According to TM, InGa2Al2N5 in R3m has a volume of 12 Å³/atom.
According to r²SCAN+rVV10, ordered Sr0.5Ca0.5Sb2 in Pm has an elastic constant (C11) of 58.4 GPa, an elastic constant (C12) of 31.2 GPa, an elastic constant (C13) of 17.3 GPa, an elastic constant (C22) of 75.3 GPa, an elastic constant (C23) of 28.1 GPa and an elastic constant (C33) of 52.2 GPa.